Computed values

HfSSe (P3m1) | PET-OMat-S+D3(BJ) (machine-learned potential) (remark: without LO-TO splitting) | highest phonon wavenumber at q = 0 (without LO–TO splitting) 324 cm^-1